DFT results

PBEsol gives CaSnO2S (space group P4mm) a volume of 16.9 Å³/atom.
LDA predicts that Ge2SnSSe2 (space group No. 5) (ordered C2 structure with 50% unlike-atom pairs) (remark: doubtful: it relaxed to a cell whose proportions differ from the given one's by over 8%) has a volume of 22.0 Å³/atom.
r2SCAN gives WPd2 (space group No. 139) a volume of 15.0 Å³/atom.
SevenNet-0 (machine-learned potential) gives Ba2SrCaO4 (space group No. 123) a volume of 19.3 Å³/atom.
PET-OMat-S (machine-learned potential) predicts that Sn5S2Se2Te (space group No. 160) has a volume of 27.8 Å³/atom.
HISS gives VCoGe2 (space group P4/nmm) (+1% biaxial strain in the (001) plane) a volume of 13.3 Å³/atom.
HSE06 gives Ba4CaTe5 (space group No. 139) ((110)-plane biaxial strain: +0.8%) a volume of 42.3 Å³/atom.
r2SCAN gives TlYZnS3 (space group No. 63) a volume of 24.8 Å³/atom.